Simulation summary

[HSE06 with spin-orbit coupling] Sc₃AsTe₃ (P2₁/m): calculated band gap = 0.0 eV